First-principles data

## SrSn2As2 (R-3m)
r²SCAN+rVV10 results
highest NQR line (As): 25.2 MHz